When ThPa<sub>3</sub> in Pm-3m is calculated with DFT-PBE, the unit cell volume is 106.8 Å³ and the number of atoms in the cell is 4.